With r2SCAN+rVV10, we obtain for Cs2PtCl6(110) on top of Na2Te(110) a work of separation of 0.30 J/m², a shortest distance across of 2.97 Å and an interface dipole of 0.82 eV.
Calculations on RbO(001) on top of Bi2O2Se(103) with r2SCAN+rVV10 yield a work of separation of 0.41 J/m², a shortest distance across of 2.79 Å and an interface dipole of -2.63 eV.
With r2SCAN+rVV10, we obtain for P63mc GaN(0001)A on P63/mmc MoS2(0001) a work of separation of 0.634 J/m², a shortest distance across of 1.59 Å and an interface dipole of -0.0430 eV.
With r2SCAN+rVV10, we obtain for C2/m Nb2Se(100) on R-3c InBO3(10-11) (remark: this method failed a lab check: work of separation) a work of separation of 1.31 J/m².
Calculations on HgF2(110) on top of CuGaSe2(110) with r2SCAN+rVV10 yield a work of separation of 1.44 J/m² and a shortest distance across of 1.83 Å.
Calculations on Ag(111) on a tugarinovite-type MoO2(010) substrate with r2SCAN+rVV10 yield a work of separation of 0.76 J/m², a work of adhesion (at most twice the metal's surface energy) of 0.76 J/m², a contact angle of 113 degrees and a spacing of 2.18 Å.
Calculations on YAg(110) on top of MnSb(10-10) with r2SCAN+rVV10 yield a work of separation of 1.78 J/m², a shortest distance across of 2.77 Å and a contact potential of -1.23 eV.
Calculations on SrSe(100) on top of DyNiSb(100) with r2SCAN+rVV10 yield a work of separation of 1.47 J/m², a shortest distance across of 2.65 Å and an interface dipole of -1.46 eV.
Calculations on BiOCl(001) on top of WS2(0001) with r2SCAN+rVV10 yield a work of separation of 0.268 J/m², a shortest distance across of 3.42 Å and an interface dipole of -0.0847 eV.
Calculations on Mo3Si(110) on top of CuAl(001) with r2SCAN+rVV10 yield a work of separation of 4.52 J/m², a shortest distance across of 2.49 Å and a contact potential of -0.507 eV.
Calculations on Mn3Te4 (2L) with r2SCAN+rVV10 (remark: this method failed a lab check: work of separation) yield a work of separation of 0.531 J/m².
Calculations on TiGe2(111) on top of PbZrO3(100) with r2SCAN+rVV10 (remark: this method failed a lab check: work of separation) yield a work of separation of 0.66 J/m².